First-principles data

| crystal | symmetry | functional | result |
|---|---|---|---|
| ZrGeC$_2$ | P3m1 | PET-OMAD-S (machine-learned potential) | unit-cell volume (4 atoms) 56.55 Å³ |
| GaAlAg$_2$S$_4$ | I$\bar{4}$ | hybrid DFT (HSE06) | unit-cell volume 344.4 Å³; number of formula units Z 2 |
| anatase-type tin(IV) oxide | - | vdW-DF | cell volume V (12 atoms) 182.1 Å³; volume per atom 15.18 Å³ |
| SrMg3Ag2 | P6/mmm | DFT (r2SCAN) | unit cell volume (6 atoms) 145.3 Å³ |
| IrCu$_2$O$_6$ | Pnnm | DFT (r2SCAN) | volume of the conventional unit cell (Z = 2) 187.6 Å³ |
| Mg$_2$CaAs$_2$ | C2/m | DFT (LDA) | unit cell volume (10 atoms) 221.7 Å³ |
| Pt2GeSi | Pmma | SevenNet-l3i5 (machine-learned potential) | volume of the unit cell (8 atoms) 123.9 Å³ |
| Ni$_2$SrP$_4$ | Fddd | DFT (r2SCAN) | volume of the unit cell 933.0 Å³; number of formula units Z 8 |